C4 Cu1 N3 (space group Ima2) / DFT-HSE06 / calculated band gap 4.01 eV
In5AlP6 (space group Pm), +1% biaxial strain in the (001) plane / DFT-PBE / calculated band gap 0.70 eV